trigonal LiHf2Cl6 in P-31m by GGA-PBEsol → cell volume (9 atoms) 188.2 Å³
anhydrite (calcium sulfate) by PET-OMat-S (machine-learned potential) → cell volume 317.3 Å³, number of atoms in the cell 24
tetragonal CdMgS2 in P4/mmm by GGA-PBEsol → cell volume 75.05 Å³, number of formula units Z 1
trigonal Ga2Al2SbAs3 in P3m1 by GGA-PBEsol → cell volume (8 atoms) 193.9 Å³
Ni2B in I41/amd by r²SCAN → cell volume 114.5 Å³, number of atoms in the cell 12, volume per atom 9.540 Å³
MgIn in C2/m by MS0 → cell volume 184.6 Å³, number of atoms in the cell 8
cubic Y4Ge3 in I-43d by revTPSS → cell volume (Z = 4) 678.7 Å³
orthorhombic Lu2TiO5 in Cmcm by r²SCAN → cell volume 443.6 Å³, number of atoms in the cell 32